Simulation summary

Compound; Symmetry; System; Method; Work function φ [eV]
skutterudite IrP3; -; (310) face, terminated by P (out of 3 P) over 2 Ir; DFT-r2SCAN; 4.98
Y3IrPd3; R-3; (4-3-11) face; DFT-r2SCAN; 3.47
Ag2Al; C2/m; (100) face, thickness t = 4.9 Å; DFT-r2SCAN; 4.38
Hf5Si3B; P63/mcm; (11-20) face; DFT-r2SCAN; 4.38